Calculations on triclinic C17H12BrF5N2 [#1] with r2SCAN+rVV10 yield a distance to the convex hull of 337 meV per atom, an E_coh per atom of 5.01 eV per atom and a crystal density of 1.82 g/cm^3.